DFT results

* Sr-doped Au: r²SCAN sensitivity of stacking-fault energy to solute concentration -3.983 mJ/m² per at.%, stacking-fault formation energy per unit area in the pure metal 32.428 mJ/m², volume increase per atom of solute in solid solution 14.754 Å^3